First-principles data

PET-OMAD-S (machine-learned potential) gives rhombohedral Hg₇S₅Se₂ (R3m) a wavenumber of the lowest-lying optical phonon at the Brillouin zone centre (negative if imaginary) of 13.75 1/cm.

r²SCAN gives rhombohedral Si₂CGe (R3m) a wavenumber of the lowest-lying optical phonon at the Brillouin zone centre (negative if imaginary) of 75.41 1/cm.

rev-vdW-DF2 gives 2H-tantalum disulfide (-1.5% equibiaxial strain in (0001)) a wavenumber of the lowest-lying optical phonon at the Brillouin zone centre (negative if imaginary) of 28.99 1/cm.

SevenNet-0+D3(BJ) (machine-learned potential) gives orthorhombic C₅H₇I₂N₅ (Pnma) (remark: doubtful: it relaxed to a cell whose proportions differ from the given one's by over 8%) a wavenumber of the lowest-lying optical phonon at the Brillouin zone centre (negative if imaginary) of -46.38 1/cm.

PET-OMat-S (machine-learned potential) predicts that tetragonal Sc₂Rh₄SnGe (P4/nmm) has a wavenumber of the lowest-lying optical phonon at the Brillouin zone centre (negative if imaginary) of 62.18 1/cm.

r²SCAN predicts that tetragonal VMnGa (I4mm) has a wavenumber of the lowest-lying optical phonon at the Brillouin zone centre (negative if imaginary) of 195.2 1/cm.

GGA-PBEsol predicts that cubic Au₃VSe₄ (P-43m) (+1.5% equibiaxial strain in (110)) has a wavenumber of the lowest-lying optical phonon at the Brillouin zone centre (negative if imaginary) of 32.24 1/cm.

r²SCAN gives rhombohedral HgPb₃Se₃Te (R3m) (P = 4 GPa) a wavenumber of the lowest-lying optical phonon at the Brillouin zone centre (negative if imaginary) of 25.19 1/cm.

r²SCAN predicts that tetragonal MgHg₄Se₄Te (I-4m2) (+3.6% equibiaxial strain in (001)) has a wavenumber of the lowest-lying optical phonon at the Brillouin zone centre (negative if imaginary) of 15.00 1/cm.

GGA-PBEsol predicts that cubic VCoSi (F-43m) (+0.8% equibiaxial strain in (001)) has a wavenumber of the lowest-lying optical phonon at the Brillouin zone centre (negative if imaginary) of 299.8 1/cm, an orientation-averaged phonon thermal conductivity at 300 K of 54.51 W/(m K), a κ_L (⊥ c, 300 K) of 53.77 W/(m K), a c-axis lattice thermal conductivity at 300 K of 56.01 W/(m K) and a Tr(κ_L)/3 at 300 K with zero isotopic mass variance of 55.26 W/(m K).

GGA-PBEsol gives ST12 germanium (+3% equibiaxial strain in (001)) a wavenumber of the lowest-lying optical phonon at the Brillouin zone centre (negative if imaginary) of 51.31 1/cm.

r²SCAN gives cubic Rb₂NaHgF₆ (Fm-3m) (fixed Rb₂NaZnF₆ cell) a wavenumber of the lowest-lying optical phonon at the Brillouin zone centre (negative if imaginary) of -26.70 1/cm.